Calculated properties

crystal & symmetry & case & method & result & expt. \\
\hline
pyrochlore dysprosium stannate & - & 300 K & r2SCAN & frequency below which heat is carried in 100 nm grains (50%) 64 cm-1; frequency below which heat is carried in 100 nm grains (90%) 266 cm-1 & - \\
C$_{13}$H$_{10}$CdCl$_{2}$N$_{6}$ & P-1 & - & r2SCAN+rVV10 & formation energy -0.1 eV/atom & - \\
Ca$_{2}$Cu$_{3}$ZnGe$_{4}$ & P-4m2 & neutral germanium-on-copper antisite defect (5-fold site), calculated in a cell of 30 atoms & HSE06 & density of states within about 0.4 eV of the Fermi level 0.254 states/eV per atom & - \\
LaNi$_{2}$Zn$_{9}$ & I4$_{1}$/amd & - & r2SCAN & absorption of a small sphere in water (400 to 700 nm) 15 μm²/μm³; absorption of a small sphere in water (700 to 1350 nm) 4.5 μm²/μm³ & - \\
HgBe26Se27 & F-43m & - & r2SCAN & volume 18 Å³/atom & - \\
hexagonal lanthanum(III) bromide & - & - & PBEsol & formation energy -2.0 eV/atom & formation enthalpy = -907.09 kJ/mol (298 K) \\
CaSi$_{2}$S$_{5}$ & C2/m & (110) surface & r2SCAN & surface energy 0.1 J/m2 & - \\
KCu$_{2}$NbS$_{4}$ & Ama2 & - & r2SCAN & volume 24 Å³/atom & - \\